Simulation summary

Mn1 Ru1 Sc1 (Imma)
functional: r2SCAN
CIE L*: 80
CIELAB a*: 1
b*: -1
colour coordinate C* (CIELAB): 1

ScPd4Ga3 (R-3m)
functional: r2SCAN
CIE L*: 75
CIELAB a*: -1
b*: 4
colour coordinate C* (CIELAB): 4

NbRhIr4 (Cmmm)
functional: r2SCAN
CIE L*: 85
CIELAB a*: 1
b*: 1
colour coordinate C* (CIELAB): 2

In1 Pd2 Y1 (Fm-3m)
functional: r2SCAN
CIE L*: 75
CIELAB a*: 9
b*: 36
colour coordinate C* (CIELAB): 37

La4 N2 S1 (C2/m)
functional: r2SCAN
CIE L*: 55
CIELAB a*: 12
b*: 6
colour coordinate C* (CIELAB): 14

Ni2 Pd1 Ru1 (P4/mmm)
functional: r2SCAN
CIE L*: 90
CIELAB a*: 1
b*: 2
colour coordinate C* (CIELAB): 2

Ag5 Al7 (Amm2)
functional: r2SCAN
CIE L*: 90
CIELAB a*: -1
b*: 2
colour coordinate C* (CIELAB): 2

In2 Mg5 Sr1 (Immm)
functional: r2SCAN
CIE L*: 86
CIELAB a*: 0.00
b*: -2
colour coordinate C* (CIELAB): 2

Sb1 Sc2 Te1 (P6<sub>3</sub>/mmc)
functional: r2SCAN+rVV10
CIE L*: 65
CIELAB a*: 2
b*: -3
colour coordinate C* (CIELAB): 4

Ga2 Si1 Sn1 Sr3 (Imm2)
functional: r2SCAN
CIE L*: 72
CIELAB a*: -3
b*: -3
colour coordinate C* (CIELAB): 4

Co3 Fe2 (R-3m)
functional: r2SCAN
CIE L*: 75
CIELAB a*: 4
b*: -2
colour coordinate C* (CIELAB): 4

Rh3Zn2Ge (Cmmm)
functional: r2SCAN
CIE L*: 76
CIELAB a*: -1
b*: 0.00
colour coordinate C* (CIELAB): 1

Ni2 Te1 (P-3m1)
functional: r2SCAN+rVV10
CIE L*: 77
CIELAB a*: 0.00
b*: 2
colour coordinate C* (CIELAB): 2

Ag1 Hf2 S4 (Fd-3m)
functional: r2SCAN
CIE L*: 57
CIELAB a*: -2
b*: -14
colour coordinate C* (CIELAB): 14

Cu1 Sb4 Sc2 (P-4m2)
functional: r2SCAN
CIE L*: 78
CIELAB a*: 0.00
b*: -2
colour coordinate C* (CIELAB): 2

La3Ni2Sn7 (Cmmm)
functional: r2SCAN
CIE L*: 78
CIELAB a*: 2
b*: -1
colour coordinate C* (CIELAB): 2

In1 Mg1 Rh4 Sc2 (P4/mmm)
functional: r2SCAN
CIE L*: 74
CIELAB a*: 7
b*: 6
colour coordinate C* (CIELAB): 9

In1 Ni6 Zn1 (P4/mmm)
functional: r2SCAN
CIE L*: 85
CIELAB a*: 0.00
b*: 7
colour coordinate C* (CIELAB): 7

Rh1 Sr4 Zn3 (Pmm2)
functional: r2SCAN
CIE L*: 80
CIELAB a*: -2
b*: 5
colour coordinate C* (CIELAB): 6

Cd1 Lu2 Rh3 (P-3m1)
functional: r2SCAN
CIE L*: 77
CIELAB a*: 0.00
b*: 10
colour coordinate C* (CIELAB): 10

ordered Zr<sub>0.75</sub>Ti<sub>0.25</sub>Rh (P4/mmm)
functional: r2SCAN
CIE L*: 75
CIELAB a*: 3
b*: 4
colour coordinate C* (CIELAB): 5

Ga1 Ge1 Ir2 La1 (P4/nmm)
functional: r2SCAN
CIE L*: 75
CIELAB a*: -5
b*: -1
colour coordinate C* (CIELAB): 5

Se4 Ta1 Zr1 (C2/m)
functional: r2SCAN+rVV10
CIE L*: 68
CIELAB a*: 0.00
b*: 16
colour coordinate C* (CIELAB): 16

Co1 Ru1 Sn1 Zr1 (F-43m)
functional: r2SCAN
CIE L*: 75
b*: 0.00